Simulation summary

* SbAs [C2/c, No. 15]: HSE06+D3(BJ) (remark: doubtful: it includes the strain energy of another functional's geometry) energy relative to the Imm2 ordering 40.54 meV/atom
* SnPb2STe2 [C2/c]: MS1 (remark: doubtful: it includes the strain energy of another functional's geometry) energy relative to the Imm2 ordering 0.766 meV/atom